Computed values

r²SCAN gives the (021) surface plane of monoclinic Ba3SnO4 [P2_1/c] a surface energy of 0.5 J/m2.
r²SCAN+U predicts that the (130) surface of BiNi2BP2O10 [P21/m] has a surface energy of 0.8 J/m2.
r²SCAN gives the (10-13) surface plane of hexagonal NdBe2BN3H [P-62c] a surface energy of 1.1 J/m2.
r²SCAN predicts that the (211) surface plane of orthorhombic Ti3W3Be4Si2 [Amm2] has a surface energy of 3.0 J/m2.
r²SCAN gives the (110) surface plane of tetragonal ZrMoN2 [P4/mmm] a surface energy of 1.4 J/m2.
r²SCAN+U predicts that the (010) surface plane of monoclinic MnTiO4 [P2_1/c] (terminated by 2 O, with MnTi beneath) has a surface energy of 1.3 J/m2.
r²SCAN predicts that the (100) surface plane of orthorhombic NbNiGe [Pnma] (6.2 Å thick) has a surface energy of 2.7 J/m2.
r²SCAN predicts that the (001) surface plane of orthorhombic Li2La2Si3 [Cmcm] has a surface energy of 1.0 J/m2.
r²SCAN+rVV10 gives the (001) surface plane of monoclinic Ag2CdSiTeS3 [Cm] a surface energy of 0.4 J/m2.
rev-vdW-DF2 gives the (110) surface plane of monoclinic RbAg3Te2 [C2/m] (8.7 Å thick) (remark: doubtful: it includes the strain energy of another functional's geometry) a surface energy of 0.4 J/m2.
r²SCAN predicts that the (103) surface plane of T′-phase lanthanum cuprate (terminated by half a layer of O, with O and La beneath) has a surface energy of 0.9 J/m2.
r²SCAN gives the (010) surface of Ag3SnP7 [P21/m] (ending in half a plane of AgSnP over Ag) a surface energy of 0.8 J/m2.